Computed values

hybrid DFT (HSE06) predicts that RbFeO6I (space group P312) (remark: doubtful: two programs disagree under PBEsol) has a cell volume per atom of 15 Å³/atom.